When Rb₂SnAs₂ in Ibam, no. 72 (bands: r2scan, direction: fastest, kelvin: 300, field: 100, length: 50) is calculated with Monte Carlo on r²SCAN's valleys (remark: still rising where the simulation ends), the electron vd,max is 0.43 10⁷ cm/s.